DFT results

Crystal & Symmetry & Functional & Remark & Result \\
\hline
orthorhombic WMoRhCu intermetallic & Pmmm, #47 & DFT-LDA & - & cell volume V (4 atoms) 54.63 Å³ \\
rocksalt MnO & - & r2SCAN+U & - & unit cell volume 87.60 Å³; number of formula units Z 4 \\
In8As6Te3 & Cm & r2SCAN+rVV10 & - & unit cell volume 1025 Å³; number of formula units Z 2 \\
Ag2Al2Se3Te & C2 & r2SCAN meta-GGA & doubtful: two programs disagree under PBEsol & volume of the conventional unit cell 417.1 Å³; number of formula units Z 2 \\
trigonal BCN & P3m1, #156 & r2SCAN meta-GGA & - & unit cell volume 35.04 Å³; number of formula units Z 2; volume per atom 5.840 Å³ \\
Li2CaGe & F-43m & r2SCAN meta-GGA & - & unit-cell volume (Z = 4) 321.8 Å³; volume per atom 20.11 Å³ \\
orthorhombic Cu$_2$Be$_2$GeO$_5$ & Cmc2$_1$, #36 & r2SCAN meta-GGA & - & unit cell volume 382.4 Å³; number of atoms in the cell 40 \\
Ni & - & DFT-LDA & - & unit cell volume (4 atoms) 40.29 Å³; volume per atom 10.07 Å³ \\
H2Se & P42nm & r2SCAN+D3(BJ) & - & unit cell volume 99.60 Å³; number of atoms in the cell 6 \\
hexagonal LaCo intermetallic & P6$_3$/mmc, #194 & DFT (PBEsol) & - & conventional cell volume 85.95 Å³; number of atoms in the cell 4 \\
hexagonal Cu$_5$ZnAl$_3$ intermetallic & P-62m, #189 & DFT (PBE) & - & volume of the conventional unit cell 119.1 Å³; number of formula units Z 1 \\
Fr2RbPuCl6 & Fm-3m & r2SCAN+rVV10 & - & unit cell volume 1516 Å³; number of formula units Z 4 \\
trigonal FeGeSbO$_6$ & P-31c, #163 & r2SCAN+U & - & unit cell volume (Z = 2) 189.0 Å³ \\
trigonal cesium lanthanum lutetium sulfide (Cs$_2$LaLuS$_4$) & P-3m1, #164 & r2SCAN+D3(BJ)-ATM & - & unit cell volume (8 atoms) 239.0 Å³ \\
La4PPtSe2 & P2/m & r2SCAN+rVV10 & - & volume of the conventional unit cell 224.2 Å³; number of atoms in the cell 8 \\
monoclinic lutetium aluminum bromide (LuAlBr$_6$) & C2, #5 & r2SCAN+D3(BJ) & - & cell volume (Z = 2) 482.2 Å³; volume per atom 30.14 Å³ \\
Ga2Ge2O7 & C2/m & r2SCAN meta-GGA & - & cell volume V 247.3 Å³; number of formula units Z 2 \\
CaIrO3-type Mn$_2$O$_3$ & - & r2SCAN+rVV10 & - & unit-cell volume (Z = 4) 185.2 Å³ \\
monoclinic hafnium titanium niobium nitride (Hf$_3$TiNb$_2$N$_6$) & C2/m, #12 & PET-OMat-S (machine-learned potential) & - & unit-cell volume 268.1 Å³; number of atoms in the cell 24 \\
orthorhombic InTiZnGa intermetallic & Pmmm, #47 & AM05 & - & volume of the unit cell (Z = 1) 65.48 Å³ \\
hexagonal TaMn$_2$ intermetallic & P6$_3$/mmc, #194 & rVV10 & - & volume of the conventional unit cell (Z = 4) 160.9 Å³ \\
trigonal Ga$_2$Al$_2$NP$_3$ & P3m1, #156 & HSE06 hybrid DFT & - & volume of the unit cell 141.5 Å³; number of atoms in the cell 8; volume per atom 17.68 Å³ \\
monoclinic Ag$_2$GaBSe$_2$S$_2$ & C2, #5 & DFT (PBEsol) & - & unit cell volume 315.5 Å³; number of formula units Z 2; volume per atom 19.72 Å³ \\
TiRuRh2 & P4/mmm & OFR2 & - & unit cell volume (4 atoms) 55.30 Å³ \\